Computed values

r2SCAN meta-GGA gives orthorhombic CoIr$_6$Ru$_5$ (Immm, No. 71) an E$_f$ of -0.01 eV/atom.
r²SCAN+rVV10 gives Sc4Te5S (C2/m) (at 300 K) (remark: metallic, and in good metals electrons carry most of the heat; the lattice part leaves out scattering by electrons, so may be too high) a lattice thermal conductivity κ$_L$ of 2.5 W/m·K, an isotopically pure lattice thermal conductivity of 2.5 W/m·K, a lattice thermal conductivity at a crystallite size of 100 nm of 1.7 W/m·K, a phonon thermal diffusivity of 1.7 mm²/s, a C$_V$ of 1.43 MJ/(m³ K) and a heat-capacity-weighted anharmonic linewidth-to-frequency ratio in percent of 2.3.